Calculated properties

| crystal | space group | method | layer-to-layer distance in the crystal [Å] | shortest interlayer contact [Å] |
|---|---|---|---|---|
| PtNb8S20 | C2/m | r2SCAN+rVV10 | 7.37 | 3.22 |
| monoclinic PdRhTe₄ | P2/m, no. 10 | r2SCAN+rVV10 | 5.25 | 3.26 |